{"formula": "NbCr4C3", "sg": "R-3m", "case": "double counting: fixed, bands: pbesol, kelvin: 600", "xc": "PBEsol+DMFT at 600 K with a fixed double counting, paramagnetic", "paramagnet's gap by DMFT [eV]": 0.0, "mass enhancement by DMFT": 1.74, "electronic heat capacity coefficient γ by DMFT, per formula unit [mJ/(mol K²)]": 28.9, "paramagnet's largest lasting local moment along one axis by DMFT [μB]": 0.74, "largest instantaneous local moment along one axis by DMFT [μB]": 2.19}
{"formula": "Cr2MgO4", "sg": "Fd-3m, cubic", "expt.": "density = 4.43 g/cm³ (spinel, calculated X-ray density)", "xc": "r²SCAN+U", "energy above hull [meV/atom]": 0.0, "density [g/cm³]": 4.39}
{"formula": "K2SnO6H6", "sg": "R-3, rhombohedral", "xc": "r²SCAN", "remark": "without LO-TO splitting", "highest zone-center phonon frequency [cm⁻¹]": 3521}
{"formula": "Ni4Ti2ZrAs4", "sg": "Pm, monoclinic", "xc": "r²SCAN", "states at the Fermi level per eV per atom of its element (Zr 4d)": 0.23, "states at the Fermi level per eV per atom of its element (Ti 3d)": 0.45, "states at the Fermi level per eV per atom of its element (Ni 3d)": 0.18, "states at the Fermi level per eV per atom of its element (As 4s)": 0.004, "states at the Fermi level per eV per atom of its element (As 4p)": 0.065}
{"formula": "Ni4HfMg", "sg": "F-43m, cubic", "xc": "r²SCAN", "elastic constant (C11) [GPa]": 252, "elastic constant (C12) [GPa]": 133, "elastic constant (C44) [GPa]": 95.8}
{"formula": "Rh4NbHf5", "sg": "P4/mmm, tetragonal", "xc": "r²SCAN", "mean Bader basin volume (Hf) [Å³]": 14.2, "mean Bader basin volume (Nb) [Å³]": 20.7, "mean Bader basin volume (Rh) [Å³]": 21.4}
{"formula": "Pt24AgCa7O48", "sg": "Cmmm, orthorhombic", "xc": "r²SCAN", "density [g/cm³]": 10.23, "energy above competing phases [meV/atom]": -3, "cohesive energy [eV/atom]": 4.79, "states at Fermi level [per eV per atom]": 0.14}
{"formula": "petedunnite (ZnCaSi2O6)", "case": "silicon antisite on the zinc site (Si(Zn))", "xc": "r²SCAN with HSE06 band edges", "remark": "further charges may be stable", "transition level above valence band (+2/0) [eV]": 5.04, "transition level below conduction band (+2/0) [eV]": 1.14}
{"formula": "Co3La6Te", "sg": "P2_1/m, monoclinic", "xc": "r²SCAN", "field gradient Vzz (Te) [×10²¹ V/m²]": -7.20, "field gradient's asymmetry (Te)": 0.95}
{"formula": "CuAuAs2O2Se2", "sg": "P-4m2, tetragonal", "xc": "sX-LDA", "theoretical band gap [eV]": 0.00}
{"formula": "Cd3HgTe4", "sg": "I-42m, tetragonal", "xc": "r²SCAN+rVV10", "volume [Å³ per atom]": 34.7}
{"formula": "ZnAg5Mg2", "sg": "Pbam, orthorhombic", "xc": "r²SCAN", "interband ε2 (0.5 eV)": 50, "interband ε2 (0.75 eV)": 21, "interband ε2 (1 eV)": 8.6, "interband ε2 (1.25 eV)": 4.6, "interband ε2 (1.5 eV)": 3.1, "interband ε2 (2 eV)": 7.4}
{"formula": "MnYbSb2", "sg": "P4/nmm, tetragonal", "xc": "r²SCAN", "net magnetic moment [μB per atom]": 0.00}
{"formula": "Bi3LaSe6", "sg": "P2_1/m, monoclinic", "xc": "r²SCAN+rVV10", "shear modulus [GPa]": 16.7, "Young's modulus [GPa]": 44.1, "Poisson ratio": 0.32, "density [g/cm³]": 7.04, "hydrostatic bulk modulus [GPa]": 39.2, "universal anisotropy index": 1.1}
{"formula": "HfZrO4", "sg": "Pc", "case": "Sc on Hf's site next to Y on Hf's site, an ordered alloy", "xc": "HSE06", "remark": "the host may rearrange around Sc_Hf–Y_Hf(+1)", "net spin moment (charge +1) [μB]": 1}
{"formula": "V9O21(PO4)", "sg": "I-4", "xc": "r²SCAN", "mean electron effective mass [electron masses]": 1.80}
{"formula": "K2B4O7", "sg": "P-1", "xc": "GGA-PBEsol", "theoretical band gap [eV]": 4.93}
{"formula": "Al2PbGeO6", "sg": "C2/c, monoclinic", "xc": "r²SCAN", "distance to the next valence band [eV]": 0.00}
{"formula": "LiCeB3H12Cl", "sg": "I-43m, cubic", "xc": "HSE06", "theoretical least direct gap [eV]": 4.58}
{"formula": "SnAu2Y5", "sg": "I4/mcm, tetragonal", "xc": "r²SCAN", "mean Bader basin volume (Y) [Å³]": 18.9, "mean Bader basin volume (Au) [Å³]": 35.3, "mean Bader basin volume (Sn) [Å³]": 45.6}
{"formula": "In5Ru4La9", "sg": "I4/mmm, tetragonal", "case": "dilute Al dopant", "xc": "r²SCAN", "remark": "it replaces In; with a chemical potential of -0.9 eV for the replaced atom", "heat of solution from its element [eV]": -0.73}
{"formula": "BiInBa", "sg": "Pnma, orthorhombic", "xc": "r²SCAN+rVV10", "band centre from the valence band top (filled shells, Bi 6s) [eV]": -10.79, "electrons per atom (filled shells, Bi 6p)": 4.0, "band centre from the valence band top (filled shells, Bi 6p) [eV]": -2.15}
{"formula": "Sr2Tc2Ge2N", "sg": "C2/m", "xc": "r²SCAN", "interband ε2 (0.5 eV)": 27, "interband ε2 (0.75 eV)": 18, "interband ε2 (1 eV)": 20, "interband ε2 (1.25 eV)": 17, "interband ε2 (1.5 eV)": 14, "interband ε2 (2 eV)": 15}
{"formula": "Ca3LaNi8", "sg": "R3m", "case": "neutral Ca vacancy (next to 3 Ca, 1 La and 12 Ni), 36-atom cell, from the pure elements", "xc": "PET-OMat-S (machine-learned potential)", "formation energy [eV]": 0.83}